DFT results

## ordered Cs$_{0.75}$Li$_{0.25}$Ge (Pnma, #62), (101)-oriented surface
r²SCAN results
γ$_{surf}$: 0.26 J/m^2

## HgNb$_{7}$S$_{16}$ (P2/c, #13), (102)-oriented surface
r2SCAN+rVV10 results
γ$_{surf}$: 0.32 J/m^2

## ZrTi$_{2}$N$_{4}$ (Cmcm, #63), (023)-oriented surface
r²SCAN results
γ$_{surf}$: 1.68 J/m^2

## Li$_{2}$TiF$_{6}$ (P4$_{2}$/mnm, #136), (110)-oriented surface, top layer F, then 2 F
r²SCAN results
γ$_{surf}$: 0.30 J/m^2